According to LDA, hexagonal CdTe has a cell volume V of 130.4 Å³, a number of atoms in the cell of 4 and a volume per atom of 32.60 Å³.

According to MACE-MPA-0 (machine-learned potential), KFeSe2 [C2/c] (remark: doubtful: it relaxed to a cell whose proportions differ from the given one's by over 8%) has a cell volume V of 431.4 Å³ and a number of atoms in the cell of 16.

According to r2SCAN, Sr2RhZrO6 [Fm-3m, #225] has a cell volume V (Z = 4) of 520.8 Å³ and a volume per atom of 13.02 Å³.

According to r2SCAN, MoTi3S6Se2 [C2/m, #12] has a cell volume V (Z = 2) of 477.2 Å³ and a volume per atom of 19.88 Å³.

At the r2SCAN+D3(BJ)-ATM level, K3InBr4 [I4/mmm, #139] shows a cell volume V (Z = 2) of 566.0 Å³.

According to r2SCAN, Fe2VAl [P-3m1, #164] has a cell volume V (24 atoms) of 272.4 Å³.

At the PBE level, Li3AsTe4 [I-42m, #121] shows a cell volume V (Z = 2) of 496.0 Å³ and a volume per atom of 31.00 Å³.

According to PET-OMat-S (machine-learned potential), Ta3Mn3Sb2 [Pmm2, #25] has a cell volume V (Z = 1) of 134.8 Å³.

At the PBEsol level, Ta5Mo2 [R-3m] shows a cell volume V (hexagonal axes, Z = 3) of 354.4 Å³.

According to r2SCAN, MnCo5Zn2 [I4/mmm, #139] has a cell volume V of 186.6 Å³, a number of formula units Z of 2 and a volume per atom of 11.66 Å³.

According to HSE06, TaAu3Zn2 [P4/mmm, #123] has a cell volume V of 98.38 Å³ and a number of atoms in the cell of 6.

According to r2SCAN+U, Ba4FeTaO8 [Cmmm] has a cell volume V of 443.0 Å³ and a number of atoms in the cell of 28.

According to r2SCAN, SnV2CS2 [P-3m1, #164] has a cell volume V of 91.38 Å³ and a number of formula units Z of 1.

According to PBEsol, RhAg4 [I4/m, #87] has a cell volume V of 159.5 Å³ and a number of formula units Z of 2.

According to r2SCAN, Hf2Re3Al [P63/mmc, #194] has a cell volume V of 202.7 Å³ and a number of formula units Z of 2.

At the rigid-ion Morse (force field) level, ZrSiO4 [Pmc21, #26] shows a cell volume V of 210.2 Å³, a number of atoms in the cell of 12 and a volume per atom of 17.52 Å³.

According to PBE, La2ScLuO6 [Pm, #6] has a cell volume V (10 atoms) of 147.6 Å³ and a volume per atom of 14.76 Å³.

At the r2SCAN+rVV10 level, AgSbSe [Pbca, #61] shows a cell volume V (Z = 8) of 615.4 Å³.

At the HSE06 level, ordered AgAl0.5Ga0.5O2 [R-3m, #166] shows a cell volume V (hexagonal axes) of 276.7 Å³ and a number of atoms in the cell of 24.

At the LDA level, Ge5SSeTe3 [Cm, #8] shows a cell volume V of 473.9 Å³ and a number of formula units Z of 2.

At the PET-MAD-S 1.6 (machine-learned potential) level, MgIn2As2 [R-3m, #166] shows a cell volume V (hexagonal axes) of 372.7 Å³, a number of formula units Z of 3 and a volume per atom of 24.84 Å³.

At the r2SCAN level, α-Li3N shows a cell volume V (4 atoms) of 43.72 Å³ and a volume per atom of 10.93 Å³.

At the r2SCAN level, Hf2ZrCo2Si3 [Cmcm, #63] shows a cell volume V (32 atoms) of 486.1 Å³ and a volume per atom of 15.19 Å³.

According to r2SCAN-L, ZrNi4Au [F-43m, #216] has a cell volume V of 316.8 Å³ and a number of formula units Z of 4.